Simulation summary

Formula	Symmetry	System	Functional	Formation energy (EF = Eg/2) [eV]
NaLi₂CuBr₄	I4̄2m, No. 121	Mg-on-Li substitution, reservoirs: phases into which the host would decompose	r2SCAN+rVV10 with HSE06 band edges	1.95